DFT results

## Na₂NiSi₄O₁₀ (P1̄)
r2SCAN+U results
stiffness matrix element C11: 175 GPa
stiffness matrix element C12: 30.8 GPa
stiffness matrix element C13: 34.3 GPa
stiffness matrix element C22: 62.7 GPa
stiffness matrix element C23: 38.5 GPa
stiffness matrix element C33: 178 GPa

## HgCd₂Se₂S (Cmc2₁)
HSE06 results
calculated energy gap: 1.20 eV

## CrB-type VB, B–V exchange defect, charge: 0
r²SCAN results
remark: ends as another defect, in which an exchanged atom lies far from the site that it was given
E_f (close antisite pair): 8.14 eV

## La₃NiSn₃Ge₂ (P6̄2m)
r²SCAN results
Sn 5s electron count per atom (filled states): 1.4
centroid of the occupied Sn 5s PDOS (E_F = 0): -7.45 eV
Sn 5p electron count per atom (filled states): 2.6
centroid of the occupied Sn 5p PDOS (E_F = 0): -3.04 eV
Ge 4s electron count per atom (filled states): 1.4
centroid of the occupied Ge 4s PDOS (E_F = 0): -8.30 eV